Calculated properties

formula & symmetry & functional & result \\
\hline
Na3Y2TiTe6 & C2/m & r2SCAN+rVV10 & m_h* along b 1.6 m₀; m_h* (5° from a) 7.2 m₀; valence-band hole effective mass at an angle of 5° to the reciprocal axis c* 16 m₀ \\
Li2SiTeO6 & R3, rhombohedral & HSE06 & conduction-band effective mass 0.65 m₀ \\